First-principles data

Ni8PdAu3 (P-6m2, No. 187); PET-OMat-S (machine-learned potential); single-crystal elastic constant C11 179.6 GPa; single-crystal elastic constant C12 268.3 GPa; single-crystal elastic constant C13 67.86 GPa; single-crystal elastic constant C33 354.9 GPa; single-crystal elastic constant C44 5.90 GPa
LuPt2Al (Fm-3m, No. 225); DFT-PBEsol (remark: doubtful: the cell is unstable against strain in DFT); single-crystal elastic constant C11 172.8 GPa; single-crystal elastic constant C12 155.1 GPa; single-crystal elastic constant C44 -6.52 GPa
chromium(III) oxychloride (Pmmn, No. 59); BLYP (remark: it relaxed far from the starting structure; from a calculation that gave no moduli); single-crystal elastic constant C11 86.4 GPa; single-crystal elastic constant C12 16.3 GPa; single-crystal elastic constant C13 0.0 GPa; single-crystal elastic constant C33 0.0 GPa; single-crystal elastic constant C44 0.0 GPa; single-crystal elastic constant C66 29.0 GPa
Hf2Zr2N3 (R3m, No. 160); PET-MAD-S 1.6 (machine-learned potential); single-crystal elastic constant C11 290.3 GPa; single-crystal elastic constant C12 112.4 GPa; single-crystal elastic constant C13 98.79 GPa; single-crystal elastic constant C33 345.7 GPa; single-crystal elastic constant C44 -30.02 GPa